1. Ag3Au3Sn2 [P-6m2]: MACE-MPA-0 (machine-learned potential) unit cell volume 156.8 Å³, number of formula units Z 1, volume per atom 19.60 Å³
2. wurtzite AlN [P63mc]: PET-MAD-S 1.6 (machine-learned potential) unit cell volume (4 atoms) 41.63 Å³
3. Sc$_3$InAl$_2$N$_6$ [P$\bar{3}$m1]: vdW-DF2 unit cell volume 134.9 Å³, number of atoms in the cell 12, volume per atom 11.24 Å³
4. ErAl3Ge3 [R-3]: HSE06 hybrid DFT unit cell volume (hexagonal axes, 42 atoms) 906.8 Å³, volume per atom 21.59 Å³
5. Li2HgSiS2Se2 [Ama2]: HSE06 hybrid DFT unit cell volume (32 atoms) 726.4 Å³, volume per atom 22.70 Å³
6. PbCaTi$_2$O$_6$ [Pmm2]: DFT (PBEsol) unit cell volume 126.3 Å³, number of atoms in the cell 10
7. Ba2ZrSnO6 [P4/mmm]: r2SCAN meta-GGA unit cell volume 145.0 Å³, number of atoms in the cell 10
8. ordered Cs$_{0.5}$Rb$_{0.5}$Cl [P4/mmm]: PET-OMAD-S (machine-learned potential) unit cell volume 153.0 Å³, number of atoms in the cell 4
9. CuAuIn$_4$ [P4/mmm]: r2SCAN meta-GGA unit cell volume (Z = 1) 133.4 Å³, volume per atom 22.23 Å³
10. Li2NbO3 [C2/m]: HSE06 hybrid DFT unit cell volume (24 atoms) 227.7 Å³, volume per atom 9.487 Å³
11. MgCd$_2$S$_3$ [I$\bar{4}$m2]: DFT (PBE) unit cell volume (12 atoms) 306.4 Å³
12. In$_7$AlP$_8$ [Amm2]: r2SCAN meta-GGA unit cell volume 800.7 Å³, number of formula units Z 2
13. BaPbHfZrO$_6$ [Pmmm]: r2SCAN meta-GGA unit cell volume 144.9 Å³, number of atoms in the cell 10, volume per atom 14.49 Å³
14. Cs$_2$Ag [P$\bar{3}$m1]: r2SCAN+rVV10 unit cell volume 213.0 Å³, number of atoms in the cell 3
15. Ba$_2$Zn$_4$Bi$_3$P [C222]: HSE06 hybrid DFT unit cell volume (20 atoms) 531.7 Å³
16. EuPd$_2$Si$_2$ [P4/nmm]: PBEsol+U unit cell volume 177.0 Å³, number of formula units Z 2